{"formula": "K2LiO4V", "sg": "P21, No. 4", "xc": "Boltzmann equation in r²SCAN", "average relative linewidth ⟨Γ/ω⟩ at 300 K from the r2SCAN phonon Boltzmann equation [%]": 13.40}